Crystal, Symmetry, System, Method, Change in the cell's net magnetic moment due to a single oxygen interstitial [μB]
Zr10Si3Sb3, P-62m, O interstitial (O_{i}), revTPSS, 0.00